First-principles data

crystal; space group; theory; remark; result
non-crystalline As₀.₃₈Se₀.₃₆Te₀.₂₆; -; r²SCAN with HSE06's shift; "a learned potential made the glass; this method failed a lab check: Tauc gap, between like materials"; calculated Tauc-plot optical bandgap 0.948 eV
ScMoO₄Br; C2/m; r2SCAN; -; ΔH_f -2.53 eV atom⁻¹